Simulation summary

crystal & space group & method & cell volume [Å³] & number of atoms in the cell \\
\hline
orthorhombic yttrium ruthenium phosphide (Y$_{2}$RuP) & Amm2 & LDA & 157.9 & 8 \\